Computed values

Ca<sub>2</sub>Rh<sub>4</sub>Sn<sub>3</sub>Ge (space group P-4m2)
functional: r2SCAN
Ca 3d projected DOS at the Fermi level (states/eV per Ca atom): 0.35
Rh 4d projected DOS at the Fermi level (states/eV per Rh atom): 0.45
Sn 5s projected DOS at the Fermi level (states/eV per Sn atom): 0.046
Sn 5p projected DOS at the Fermi level (states/eV per Sn atom): 0.40
Ge 4s projected DOS at the Fermi level (states/eV per Ge atom): 0.039
Ge 4p projected DOS at the Fermi level (states/eV per Ge atom): 0.56

4H-BaRuO<sub>3</sub>
functional: r2SCAN
average phonon frequency: 295 cm-1
T<sub>D</sub> derived from the average phonon frequency: 565 K
maximum phonon gap width Δω<sub>max</sub>: 56 cm-1
ZPE: 54.8 meV per atom
isochoric specific heat capacity (298 K): 0.358 J g⁻¹ K⁻¹

BaAl<sub>2</sub>Se<sub>4</sub> (space group Cccm), n-type carriers
functional: r2SCAN+SOC
absolute Seebeck coefficient S(T = 600 K) at doping level N = 1e+18 cm⁻³: -529 μV K⁻¹
absolute Seebeck coefficient S(T = 600 K) at doping level N = 1e+19 cm⁻³: -334 μV K⁻¹
absolute Seebeck coefficient S(T = 600 K) at doping level N = 1e+20 cm⁻³: -166 μV K⁻¹

RbLiBaCl4 (space group P21/m)
functional: r2SCAN+rVV10
Bader partial charge averaged over Rb sites: 0.86 e
Bader partial charge averaged over Li sites: 0.89 e
Bader partial charge averaged over Ba sites: 1.63 e
Bader partial charge averaged over Cl sites: -0.84 e

K<sub>2</sub>H<sub>7</sub>P<sub>3</sub>O<sub>9</sub> (space group P-1), p-type carriers
functional: r2SCAN+SOC
remark: The holes are so heavy that they may hop rather than move in bands, which the calculation assumes
peak thermoelectric power factor per relaxation time at 300 K: 5.1 ×10¹⁰ W/(m K² s)
peak thermoelectric power factor per relaxation time at 600 K: 4.4 ×10¹⁰ W/(m K² s)
peak thermoelectric power factor per relaxation time at 900 K: 3.8 ×10¹⁰ W/(m K² s)

Ca<sub>12</sub>Be<sub>17</sub>O<sub>29</sub> (space group F-43m)
functional: r2SCAN
bulk elastic modulus: 113 GPa

Pd<sub>2</sub>N<sub>2</sub>F<sub>3</sub> (space group C2/m)
functional: r2SCAN+rVV10
elastic constant C<sub>44</sub>: 2.1 GPa
elastic constant C<sub>55</sub>: 29.8 GPa
elastic constant C<sub>66</sub>: 5.3 GPa
elastic constant C<sub>15</sub>: 27.3 GPa
elastic constant C<sub>25</sub>: 3.2 GPa
elastic constant C<sub>35</sub>: 47.6 GPa

CrNi<sub>5</sub>As (space group P4/mmm)
functional: r2SCAN
ρλ product along the least favorable axis: 14.3 ×10⁻¹⁶ Ω m²
spin polarisation of the current: 29 %